Within optB86b-vdW, TlSe-type TlInTe2 is found to have a longitudinal elastic wave velocity of 2.49 km/s, a shear sound velocity of 1.43 km/s and a Debye temperature TD of 147 K. In the lab, TlInTe2 (I4/mcm) shows a Debye temperature of 148 K (TlSe type).

Within optB88-vdW, ErAG (Er3Al5O12) is found to have a longitudinal elastic wave velocity of 7.20 km/s, a shear sound velocity of 4.15 km/s and a Debye temperature TD of 620 K. Measurements on it find a Debye temperature of 630 K.